Computed values

Compound  Symmetry  System  Functional  Result  measured
aluminium antimonide  -  uniaxial strain ∥ [110]: -0.8%  r²SCAN  total (electronic + ionic) dielectric constant 11.5  unstrained AlSb (F-43m): static permittivity = 11 (300 K)
rhombohedral C2 Hf1 Mo1 W1  R3m  -  r²SCAN+SOC  density of states within about 0.2 eV of the Fermi energy 0.637 states/eV per atom  -